At the r²SCAN+rVV10 level, C14H12CdN4O5S2 (C2/c, No. 15) shows a nearest-neighbour O–H distance of 0.97 Å, a nearest-neighbour C–H distance of 1.08 Å, a nearest-neighbour C–N distance of 1.17 Å, a nearest-neighbour C–O distance of 1.24 Å, a shortest C–C distance of 1.38 Å and a nearest-neighbour C–S distance of 1.63 Å.
According to r²SCAN+rVV10, Cmcm YSi (010)/Cmcm La3TaO7 (001) has a minimum atom–atom distance between film and substrate of 2.15 Å and an interface dipole of -0.193 eV.
At the r²SCAN + SOC level, CsCl-type CoBe shows a spin-only saturation magnetization μ₀M_s of 0.33 T.
According to r²SCAN + SOC, n-type conduction in Sr2IrTaO6 (C2/m, No. 12) has a S at carrier concentration 1e+18 cm⁻³ and T = 300 K of -596 μV/K, a S at carrier concentration 1e+19 cm⁻³ and T = 300 K of -400 μV/K, a S at carrier concentration 1e+20 cm⁻³ and T = 300 K of -212 μV/K and a S at carrier concentration 1e+21 cm⁻³ and T = 300 K of -55 μV/K.
At the HSE06 hybrid DFT level, Ag5VS4Cl2 (Amm2, No. 38) shows a calculated direct band gap of 1.25 eV and a calculated electronic band gap Eg with SOC included of 1.24 eV.
At the r²SCAN + SOC level, positive charge carriers (holes) in TiSe5 (Cmcm, No. 63) (remark: The undoped crystal's own electrons and holes change the coefficient by 10 μV/K or more up to 10¹⁹ per cm³ at 300 K, up to 10¹⁹ at 600 K and up to 10²⁰ at 900 K, and the second set's often at heavier doping and lower temperature too. Those values, of which some even have their sign reversed, hang on the gap, and on giving electrons and holes the same relaxation time. r2SCAN usually makes a gap too narrow) shows a S at carrier concentration 1e+19 cm⁻³ and T = 600 K of 41 μV/K and a S at carrier concentration 1e+20 cm⁻³ and T = 600 K of 84 μV/K.
According to r²SCAN+U, MnAlIrO6 (P-31c) has a calculated energy band gap of 0.0 eV.
At the r2SCAN meta-GGA level, CuMnFe4O8 (F-43m, No. 216) shows a unit-cell edge length a of 8.469 Å.